rock-salt SrO, missing Sr atom / r2SCAN with HSE06 band edges / zero phonon line (electron capture at charge -1): 3.45 eV / relaxation energy (electron capture at charge -1): 0.88 eV / mean phonon energy (electron capture at charge -1): 38 meV / lower bound on the Huang Rhys factor (electron capture at charge -1): 23.2 / classical barrier to nonradiative capture (electron capture at charge -1): 1.87 eV / emission peak if radiative (electron capture at charge -1): 2.57 eV
chalcopyrite-type NaPN$_{2}$ / PBEsol, with HSE06's band energies / momentum relaxation time of holes: 6 fs / hole mobility along c, where the crystal is tetragonal, trigonal or hexagonal: 6 cm²/(V s) / hole mobility from full matrix elements, along the best axis: 6 cm²/(V s) / size of the Seebeck coefficient with 10¹⁸ holes per cm³, by that model: 720 μV/K / holes' density-of-states mass on HSE06's bands: 7.26 mₑ / electron mobility in the basal plane, where the crystal is tetragonal, trigonal or hexagonal: 46 cm²/(V s)
tetragonal CuMoO$_{4}$ (copper molybdenum oxide) (space group P4/nbm) / DFT (r2SCAN) / net moment: 0.2 μB per atom
Sc6RhIr5 (space group Cmmm) / DFT (r2SCAN) / reflectance (450 nm): 31 % / reflectance (550 nm): 53 % / reflectance (633 nm): 65 % / reflectance (650 nm): 66 %
Li4Sn3Se8 (space group R-3m) / DFT (r2SCAN) / electrons per atom (filled shells, Sn 5s): 1.2 / band centre from the valence band top (filled shells, Sn 5s): -7.44 eV / electrons per atom (filled shells, Sn 5p): 2.0 / electrons per atom (filled shells, Se 4p): 4.7 / band centre from the valence band top (filled shells, Se 4p): -1.85 eV
orthorhombic intermetallic YNi$_{3}$Rh$_{2}$ (space group Cmmm) / DFT (r2SCAN) (remark: metallic, and in good metals electrons carry most of the heat) / bulk over shear modulus: 2.30 / longitudinal sound speed: 5.70 km/s / transverse sound speed: 2.99 km/s / mean sound speed: 3.34 km/s / Debye temperature: 408 K / minimum lattice thermal conductivity: 1.1 W/(m K)
monoclinic C$_{12}$H$_{10}$Cl$_{2}$HgN$_{4}$O$_{2}$ (space group P2/c) / hybrid DFT (HSE06) / theoretical band gap: 3.9 eV
triclinic C$_{22}$H$_{14}$N$_{2}$ (space group P$\bar{1}$) / r2SCAN+rVV10 shifted to the HSE06 gap / refractive index at long wavelengths: 1.90 / electronic permittivity: 3.62 / refractive index at 589 nm: 2.01 / birefringence at long wavelengths: 0.780 / birefringence at 589 nm: 0.953 / onset of direct absorption at 1 per μm: 3.38 eV
hexagonal LaPO$_{4}$ / DFT (r2SCAN) / isochoric specific heat at 298 K: 0.436 J/(g K)
orthorhombic intermetallic Ca$_{2}$ZnBi$_{2}$ (space group Cmc2$_{1}$) / HSE06+SOC / undoped conductivity over relaxation time (300 K): 4.6 ×10¹⁸ per Ω m s / undoped conductivity over relaxation time (600 K): 6.1 ×10¹⁸ per Ω m s / undoped conductivity over relaxation time (900 K): 8.3 ×10¹⁸ per Ω m s
tetragonal intermetallic ZrNbGa (space group P4/nmm) / DFT (r2SCAN) / nearest neighbours (Nb–Nb): 2.73 Å / nearest neighbours (Nb–Ga): 2.80 Å / nearest neighbours (Zr–Ga): 2.82 Å
Hf2Pt2AlSb (space group I-42d) / r2SCAN+SOC (remark: The undoped crystal's own electrons and holes change the coefficient by 10 μV/K or more up to 10¹⁸ per cm³ at 900 K, and the second set's often at heavier doping and lower temperature too. Those values hang on the gap, and on giving electrons and holes the same relaxation time. HSE06 gives these bands a gap of 1.24 eV) / undoped Seebeck coefficient (600 K): -165 μV/K / undoped Seebeck coefficient (900 K): -169 μV/K
orthorhombic SrLuCuSe$_{3}$ (strontium lutetium copper selenide) (space group Cmcm) / DFT (r2SCAN) / energy above hull: 0.0 meV/atom / cohesive energy: 4.69 eV/atom / density: 6.56 g/cm³
NiGa on an AlAs(001) substrate / DFT (r2SCAN) / interface energy: 1.05 J/m²
rhombohedral B$_{7}$NAs$_{6}$ (space group R3) / evGW0@PBEsol / theoretical band gap: 2.2 eV
triclinic HgTl$_{4}$S$_{2}$ (mercury thallium sulfide) (space group P$\bar{1}$), (100) surface, 15.5 Å film / r2SCAN+SOC (remark: doubtful: it includes the strain energy of another functional's geometry) / surface energy: 0.2 J/m²
1T-ZrTe2 (space group P-3m1), Zr 3d5/2 core level / hybrid DFT (HSE06) / binding energy from the Fermi level: 179.19 eV
tetragonal intermetallic MgMnPd$_{2}$ (space group I4/mmm) / DFT (r2SCAN) / states at the Fermi level per eV per atom of its element (Mn 3d): 0.16 / states at the Fermi level per eV per atom of its element (Pd 4d): 0.10
tetragonal intermetallic MnFeIr$_{4}$Ga$_{2}$ (space group P4/mmm) / DFT (r2SCAN) / reflectance (450 nm): 50 % / reflectance (550 nm): 52 % / reflectance (633 nm): 51 % / reflectance (650 nm): 51 %
tetragonal NaBH$_{4}$ (space group P4$_{2}$/nmc) / DFT (r2SCAN) / distance to the next valence band: 0.00 eV
orthorhombic Rb$_{2}$TiF$_{5}$ (rubidium titanium fluoride) (space group Immm), (100) surface, 10.0 Å film / r2SCAN+D3(BJ) / surface ionization energy: 1.8 eV
tetragonal intermetallic SrPdAgGa$_{2}$ (space group I$\bar{4}$m2) / DFT (r2SCAN) / mean Bader basin volume (Sr): 19.1 Å³ / mean Bader basin volume (Pd): 23.6 Å³ / mean Bader basin volume (Ag): 22.6 Å³ / mean Bader basin volume (Ga): 19.7 Å³
hexagonal intermetallic ZrCo$_{6}$Sn$_{6}$ (space group P6/mmm) / DFT (r2SCAN) / electrons per atom (filled shells, Zr 4d): 3.4 / band centre from the Fermi level (filled shells, Zr 4d): -2.36 eV / electrons per atom (filled shells, Co 3d): 7.9 / band centre from the Fermi level (filled shells, Co 3d): -2.24 eV / electrons per atom (filled shells, Sn 5s): 1.4 / band centre from the Fermi level (filled shells, Sn 5s): -8.18 eV
cubic Pt$_{2}$Si (platinum silicide) (space group Fm$\bar{3}$m) / vdW-DF3-opt1 (remark: without LO-TO splitting) / top optical phonon: 326 cm⁻¹